MgPb4S5 (space group R3m) by PET-OMAD-S (machine-learned potential) -> unit cell volume (hexagonal axes, Z = 3) 924.1 Å³, volume per atom 30.80 Å³
ordered Sc₀.₅Al₀.₅N (space group No. 33) by GGA-PBEsol -> unit cell volume 190.4 Å³, number of atoms in the cell 16
CoTiVS4 (space group P-1) by r2SCAN meta-GGA -> unit cell volume 229.9 Å³, number of atoms in the cell 14
CuLiO₂ (space group No. 166) by r2SCAN+U -> unit cell volume (hexagonal axes, 12 atoms) 102.5 Å³, volume per atom 8.540 Å³
NiVP₂O₈ (space group No. 11) by r2SCAN+U -> unit cell volume (24 atoms) 267.1 Å³
zinc-blende GaP (space group F-43m) by DFT-LDA -> unit cell volume 156.7 Å³, number of atoms in the cell 8
Al₄Ni (space group No. 166) by vdW-DF2 (remark: doubtful: it relaxed to a cell whose proportions differ from the given one's by over 8%) -> unit cell volume (hexagonal axes) 234.4 Å³, number of atoms in the cell 15
Ti₂NbHfO₈ (space group No. 65) by GGA-PBEsol -> unit cell volume (24 atoms) 270.3 Å³
La2Ir3Pt (space group R-3m) by r2SCAN meta-GGA -> unit cell volume (hexagonal axes, 18 atoms) 345.8 Å³, volume per atom 19.21 Å³
rutile NbO2 (space group P42/mnm) by GGA-PBEsol -> unit cell volume (6 atoms) 69.93 Å³, volume per atom 11.65 Å³
Rh₅Mg₃ (space group No. 65) by r2SCAN meta-GGA -> unit cell volume 231.8 Å³, number of formula units Z 2
Hf2TeO6 (space group P21/c) by r2SCAN+D4 -> unit cell volume (36 atoms) 458.3 Å³
BiCa₂ (space group No. 139) by PET-OMAD-S (machine-learned potential) -> unit cell volume (12 atoms) 384.1 Å³
LaAu3S3 (space group Fddd) by r2SCAN+rVV10 -> unit cell volume 2718 Å³, number of formula units Z 16, volume per atom 24.27 Å³
Pt₂BaRa₇Te₂ (space group No. 156) by r2SCAN+rVV10 -> unit cell volume (Z = 1) 622.0 Å³, volume per atom 51.83 Å³
Ga4AlAsP3Sb (space group Cm) by GGA-PBEsol -> unit cell volume (20 atoms) 443.3 Å³